r2SCAN+rVV10 run on monoclinic BiO₂(100) grown on orthorhombic InVO₄(011) finished: W_sep = 0.342 J m⁻², shortest interatomic distance across the interface = 2.57 Å, potential step due to the interface dipole = -0.530 eV